Simulation summary

BeCd<sub>3</sub>Te<sub>4</sub> (space group I-42m, tetragonal) was studied in DFT (PBEsol), where its lowest zone-center optical phonon frequency (negative if imaginary) equals 39.96 1/cm, its Tr(κ<sub>L</sub>)/3 at 300 K equals 4.614 W m⁻¹ K⁻¹, its κ<sub>L</sub> (⊥ c, 300 K) equals 4.862 W m⁻¹ K⁻¹, its lattice thermal conductivity parallel to c (300 K) equals 4.118 W m⁻¹ K⁻¹ and its directionally averaged lattice thermal conductivity at 300 K without isotope scattering equals 4.710 W m⁻¹ K⁻¹.
Within DFT (PBEsol), Y<sub>2</sub>HfNbSi<sub>2</sub> (space group P-4m2, tetragonal) is found to have a lowest zone-center optical phonon frequency (negative if imaginary) of 121.7 1/cm, a 300 K lattice-scattering resistivity in the basal plane of 49.16 uOhm cm, a phonon-limited resistivity along the c axis at 300 K of 100.7 uOhm cm, a λ<sub>e</sub>-ph of 0.307 and an electronic mean free path ℓ at 300 K of 4.040 nm.
ZnIn<sub>2</sub>GeO<sub>6</sub> (space group P-3m1, trigonal) was studied in rev-vdW-DF2, where its lowest zone-center optical phonon frequency (negative if imaginary) equals 15.99 1/cm.
Sn<sub>7</sub>GeAs<sub>8</sub>Se<sub>8</sub> (space group P2, monoclinic) (at 1 GPa) was studied in r²SCAN+D3(BJ), where its lowest zone-center optical phonon frequency (negative if imaginary) equals 23.74 1/cm.